First-principles data

| Formula | Symmetry | Theory | Result |
|---|---|---|---|
| Co2AlGeSi | P3m1 | r²SCAN | unit cell volume 62.95 Å³; number of formula units Z 1 |
| stannite Cu2ZnGeSe4 | I-42m | PBEsol | unit cell volume (Z = 2) 342.3 Å³ |
| orthorhombic ScSi₂ (scandium disilicide) | #63 | MACE-MPA-0 (machine-learned potential) | unit cell volume (Z = 4) 198.5 Å³ |
| CdMoTeO6 | P-421m | r²SCAN+D4 | unit cell volume 252.0 Å³; number of formula units Z 2; volume per atom 14.00 Å³ |
| monoclinic Ba₂LaAg₅S₆ | #12 | PBEsol | unit cell volume 640.4 Å³; number of atoms in the cell 28 |
| RuMnCoSi | F-43m | PBEsol | unit cell volume 187.5 Å³; number of atoms in the cell 16 |
| BaCa2Au2 | Cmc21 | PET-MAD-S 1.6 (machine-learned potential) | unit cell volume (20 atoms) 626.8 Å³ |
| LuAuOS | Cmme | PBEsol | unit cell volume 265.3 Å³; number of atoms in the cell 16; volume per atom 16.58 Å³ |
| tetragonal Ta₂Te₅ | #139 | MACE-MPA-0 (machine-learned potential) | unit cell volume (14 atoms) 708.3 Å³ |
| cubic Zr₃ZnC | #221 | r²SCAN+rVV10 | unit cell volume 91.10 Å³; number of formula units Z 1 |
| orthorhombic TiMn₂B₄ | #71 | r²SCAN | unit cell volume (14 atoms) 119.0 Å³ |
| monoclinic BaSr₂LaO₄ | #8 | r²SCAN | unit cell volume 288.4 Å³; number of formula units Z 2 |
| Cd4Zn2SSe5 | P3m1 | PBEsol | unit cell volume 306.9 Å³; number of formula units Z 1 |
| tetragonal Ag₄Cu₃Al | #139 | r²SCAN | unit cell volume (16 atoms) 236.6 Å³ |
| monoclinic LiBe₅NOF₁₂ | #8 | HSE06+D3 | unit cell volume (Z = 4) 1320 Å³ |
| orthorhombic Ga₃AlN₂P₂ | #35 | r²SCAN | unit cell volume 244.6 Å³; number of formula units Z 2; volume per atom 15.29 Å³ |
| orthorhombic Al₃BP₃As | #25 | PET-OMAD-S (machine-learned potential) | unit cell volume 297.2 Å³; number of atoms in the cell 16; volume per atom 18.58 Å³ |
| rhombohedral RbPrTe₂ | #166 | r²SCAN | unit cell volume (hexagonal axes) 485.5 Å³; number of atoms in the cell 12 |
| monoclinic LiNiI₄ | #10 | r²SCAN+rVV10 | unit cell volume (Z = 1) 178.2 Å³ |
| Sr3PdAl3Ge2 | P-62m | PBEsol | unit cell volume 201.2 Å³; number of atoms in the cell 9; volume per atom 22.36 Å³ |
| trigonal SnCdS₂ | #164 | r²SCAN | unit cell volume (4 atoms) 91.37 Å³ |
| orthorhombic CsCuSe | #63 | r²SCAN | unit cell volume 442.1 Å³; number of atoms in the cell 12; volume per atom 36.84 Å³ |
| monoclinic Ca₂Nb₂O₇ (calcium pyroniobate) | #12 | MACE-MPA-0 (machine-learned potential) | unit cell volume 366.7 Å³; number of atoms in the cell 22 |
| rock-salt mercury sulfide | #225 | SevenNet-l3i5 (machine-learned potential) | unit cell volume 173.8 Å³; number of formula units Z 4 |